First-principles data

When the (110) surface of CoSn3 [Cmce] (ending in Sn over Sn and Co) is calculated with DFT (r2SCAN), the outer atoms move out from slab middle (Sn) is 0.09 Å.